VRu2Rh (P4/mmm) was studied in DFT-r2SCAN, where its ε2^inter(3 eV) equals 25 and its ε2^inter(5 eV) equals 7.4. Within DFT-r2SCAN, Mg6PdAu5 (Immm) is found to have an ε2^inter(0.5 eV) of 43, an ε2^inter(0.75 eV) of 22, an ε2^inter(1 eV) of 22, an ε2^inter(1.25 eV) of 28, an ε2^inter(1.5 eV) of 24 and an ε2^inter(2 eV) of 13. Within DFT-r2SCAN, Ca5 Cu2 Sn1 (I4/mcm) is found to have an ε2^inter(0.5 eV) of 70, an ε2^inter(0.75 eV) of 52, an ε2^inter(1 eV) of 22, an ε2^inter(1.25 eV) of 13, an ε2^inter(1.5 eV) of 14 and an ε2^inter(2 eV) of 15. Au5 Ca1 Ga2 Y1 (P4/mmm) was studied in DFT-r2SCAN, where its ε2^inter(3 eV) equals 9.3 and its ε2^inter(5 eV) equals 5.3. Sb3 Si3 Ti10 (P-62m) was studied in DFT-r2SCAN, where its ε2^inter(0.5 eV) equals 63, its ε2^inter(0.75 eV) equals 39, its ε2^inter(1 eV) equals 32, its ε2^inter(1.25 eV) equals 32, its ε2^inter(1.5 eV) equals 30 and its ε2^inter(2 eV) equals 22. Within DFT-r2SCAN, As1 N3 Zr4 (P63/mmc) is found to have an ε2^inter(3 eV) of 5.3 and an ε2^inter(5 eV) of 6.7. Within DFT-r2SCAN, Al1 Mg2 Pd8 (C2/m) is found to have an ε2^inter(3 eV) of 10 and an ε2^inter(5 eV) of 5.4. Mo1 Nb1 Rh6 (P4/mmm) was studied in DFT-r2SCAN, where its ε2^inter(0.5 eV) equals 22, its ε2^inter(0.75 eV) equals 51, its ε2^inter(1 eV) equals 68, its ε2^inter(1.25 eV) equals 64, its ε2^inter(1.5 eV) equals 62 and its ε2^inter(2 eV) equals 55. Within DFT-r2SCAN, Fe2IrSi (P4mm) is found to have an ε2^inter(3 eV) of 17 and an ε2^inter(5 eV) of 9.2. Mg4Ag2Au3 (C2/m) was studied in DFT-r2SCAN, where its ε2^inter(3 eV) equals 5.1 and its ε2^inter(5 eV) equals 3.5. Within DFT-r2SCAN, Al1 Ca2 Ni4 Si3 (P-4m2) is found to have an ε2^inter(3 eV) of 7.6 and an ε2^inter(5 eV) of 6.4. Au5Zn3 (Cmmm) was studied in DFT-r2SCAN, where its ε2^inter(3 eV) equals 8.1 and its ε2^inter(5 eV) equals 4.4. Within DFT-r2SCAN, Al1 Au2 Zn1 (Cm) is found to have an ε2^inter(3 eV) of 13 and an ε2^inter(5 eV) of 4.2. Nb1 Pd2 Pt1 (I4/mmm) was studied in DFT-r2SCAN, where its ε2^inter(0.5 eV) equals 18, its ε2^inter(0.75 eV) equals 16, its ε2^inter(1 eV) equals 20, its ε2^inter(1.25 eV) equals 21, its ε2^inter(1.5 eV) equals 25 and its ε2^inter(2 eV) equals 29. Al4 Pd1 Rh5 (P4/mmm) was studied in DFT-r2SCAN, where its ε2^inter(0.5 eV) equals 58, its ε2^inter(0.75 eV) equals 44, its ε2^inter(1 eV) equals 36, its ε2^inter(1.25 eV) equals 32, its ε2^inter(1.5 eV) equals 25 and its ε2^inter(2 eV) equals 18. Sc6 Se5 Si1 (C2/m) was studied in DFT-r2SCAN, where its ε2^inter(3 eV) equals 6.2 and its ε2^inter(5 eV) equals 7.6. Ge1 La2 Te1 (Pmmn) was studied in r2SCAN+rVV10, where its ε2^inter(3 eV) equals 8.7 and its ε2^inter(5 eV) equals 8.6. PdZnInGa (I4mm) was studied in DFT-r2SCAN, where its ε2^inter(3 eV) equals 13 and its ε2^inter(5 eV) equals 5.1. La2YMgN (P4/mmm) was studied in r2SCAN+rVV10, where its ε2^inter(3 eV) equals 6.8 and its ε2^inter(5 eV) equals 4.6. Al1 Ga6 Mg1 (P4/mmm) was studied in DFT-r2SCAN, where its ε2^inter(0.5 eV) equals 85, its ε2^inter(0.75 eV) equals 67, its ε2^inter(1 eV) equals 41, its ε2^inter(1.25 eV) equals 33, its ε2^inter(1.5 eV) equals 45 and its ε2^inter(2 eV) equals 47. In8 Pd6 Sc1 (R-3) was studied in DFT-r2SCAN, where its ε2^inter(0.5 eV) equals 70, its ε2^inter(0.75 eV) equals 35, its ε2^inter(1 eV) equals 23, its ε2^inter(1.25 eV) equals 18, its ε2^inter(1.5 eV) equals 20 and its ε2^inter(2 eV) equals 24. LaRuIr2Al4 (R-3m) was studied in DFT-r2SCAN, where its ε2^inter(0.5 eV) equals 30, its ε2^inter(0.75 eV) equals 32, its ε2^inter(1 eV) equals 29, its ε2^inter(1.25 eV) equals 29, its ε2^inter(1.5 eV) equals 21 and its ε2^inter(2 eV) equals 12. Mo1 Nb3 W2 (Cmmm) was studied in DFT-r2SCAN, where its ε2^inter(3 eV) equals 21 and its ε2^inter(5 eV) equals 22. Ag2 Bi1 Sb1 Sr1 (P4/nmm) was studied in r2SCAN+rVV10, where its ε2^inter(3 eV) equals 17 and its ε2^inter(5 eV) equals 6.0.